Tl3Pu2ZrS6 in C2/m
functional: r²SCAN+rVV10
orbital-resolved DOS at EF for Tl 6s (eV⁻¹ per Tl atom): 0.003
orbital-resolved DOS at EF for Tl 6p (eV⁻¹ per Tl atom): 0.051
orbital-resolved DOS at EF for Pu 6d (eV⁻¹ per Pu atom): 0.18
orbital-resolved DOS at EF for Pu 5f (eV⁻¹ per Pu atom): 1.79
orbital-resolved DOS at EF for Zr 4d (eV⁻¹ per Zr atom): 0.79
orbital-resolved DOS at EF for S 3p (eV⁻¹ per S atom): 0.037

Sr5O4 in Pmmn
functional: DFT (r2SCAN)
magnetization M: 0.00 μ_B/atom

ordered In1.5Ga0.5O3 in Ia-3, vacant oxygen site
functional: r²SCAN with HSE06 band edges
remark: further charges may be stable
PL band width W(300 K) for hole capture by the +1 state: 0.51 eV

Ni2FeAl in Fm-3m
functional: RPA@PBEsol
remark: doubtful: it includes the strain energy of another functional's geometry
formation energy: -0.31 eV/atom

Ca5P8 in C2/m, n-type conduction
functional: r²SCAN+SOC
300 K Seebeck coefficient when doped to 1e+18 carriers per cubic centimeter: -535 μV/K
300 K Seebeck coefficient when doped to 1e+19 carriers per cubic centimeter: -340 μV/K
300 K Seebeck coefficient when doped to 1e+20 carriers per cubic centimeter: -164 μV/K
300 K Seebeck coefficient when doped to 1e+21 carriers per cubic centimeter: -38 μV/K

MoFe2Pt8 in C2/m
functional: r²SCAN+SOC
spin magnetization μ₀M: 0.59 T

Co6PdGe4 in P3m1
functional: vdW-DF2
remark: doubtful: it includes the strain energy of another functional's geometry
formation energy: 0.32 eV/atom

BaSi(PO4)2 in C2/m, manganese on the silicon site
functional: r²SCAN with HSE06 band edges
zero-phonon line (ZPL) for electron capture at q = 0: 4.12 eV

MgAl2Te4 in I-4
functional: DFT (r2SCAN)
bulk elastic modulus: 30 GPa

ScTi4Mn2 in R-3m, (01-15) surface
functional: DFT (r2SCAN)
γ_surf: 1.63 J/m²

TaVSn in Imma, at the lattice parameters of TaVGa
functional: DFT (r2SCAN)
near-Fermi-level density of states (DOS, window half-width ≈ 0.2 eV): 0.629 states/eV per atom

InGaUCl6 in P-31c
functional: r²SCAN+U shifted to the HSE06 gap
calculated excess of the optical onset over the energy gap: 0.53 eV
direct optical absorption onset E_onset at 10 μm⁻¹: 3.58 eV
α at 589 nm (direct transitions only): 0.00 per μm
ideal PCE at 0.5 μm absorber thickness (direct transitions only): 5.3 %

In3Ag2Co2Sb3 in P3m1, at 2 GPa
functional: PBEsol+DMFT
calculated band gap: 0.00 eV

Sr2Ta2O7 in C2/m
functional: DFT (r2SCAN)
electronic part of the relative permittivity (εel): 3.09
phonon contribution to the static permittivity: 6.57
refr. index: 1.76
optical anisotropy Δn: 0.078
reflectance in the transparent region below the gap: 0.075
electronic polarizability αe: 19.2 Å³ per formula unit

BaCdS2 in Pnma, holes in the valence band
functional: HSE06+SOC
300 K Seebeck coefficient when doped to 1e+18 carriers per cubic centimeter: 605 μV/K
300 K Seebeck coefficient when doped to 1e+19 carriers per cubic centimeter: 408 μV/K
300 K Seebeck coefficient when doped to 1e+20 carriers per cubic centimeter: 222 μV/K
300 K Seebeck coefficient when doped to 1e+21 carriers per cubic centimeter: 67 μV/K

scheelite-type calcium molybdate, gallium on the molybdenum site, 1 of 4 replaced
functional: DFT (LDA)
net spin magnetic moment per cell: 3 Bohr magnetons
maximum local spin moment: 0.364 Bohr magnetons

CaLaAg2 in Fm-3m
functional: DFT (r2SCAN)
position of the reflectivity dip: 630 nm
dip reflectivity R_dip: 37 %

ordered Ta0.5Nb0.5GeAs in P4mm
functional: DFT (r2SCAN)
V/N: 17.0 Å³/atom

Ca3Co2Cu2P4 in P-3m1
functional: DFT (r2SCAN)
magnetization M: 0.00 μ_B/atom

AgC4N3 in Ima2
functional: r²SCAN+rVV10 and r²SCAN
elastic modulus c44: 9.3 GPa
elastic modulus c55: 0.6 GPa
elastic modulus c66: 4.9 GPa

CaAu2Sn7 in I4/mmm, uniaxially strained by +0.75% along [001]
functional: MS0
near-Fermi-level density of states (DOS, window half-width ≈ 0.2 eV): 0.417 states/eV per atom

Na2PbHgF8 in P2/m
functional: hybrid DFT (HSE06)
calculated band gap: 4.04 eV

FeCo7 in P4/mmm
functional: DFT (r2SCAN)
avg. Bader vol. (Fe): 10.6 Å^3
avg. Bader vol. (Co): 11.0 Å^3

dipotassium ditelluride in P63/mmc
functional: DFT (r2SCAN)
lowest ω_opt(Γ) (< 0 if imaginary): 31.90 cm-1